Computed values

We ran r²SCAN on K3SmGa3B12S12I (P6322) (at 300 K) and found that its lattice heat conductivity is 0.47 W m-1 K-1, its isotopically pure κph is 0.47 W m-1 K-1, its κL at 100 nm grain size is 0.45 W m-1 K-1, its lattice thermal diffusivity αL is 0.33 mm²/s, its CV per unit volume is 1.41 MJ/(m³ K) and its anharmonic linewidth/frequency (heat-capacity-weighted, %) is 4.9.